Formula  Space group  Method  Unit cell volume [Å³]  Number of formula units Z  Volume per atom [Å³]
HfTiCu  I4mm  mBEEF  99.28  2  16.55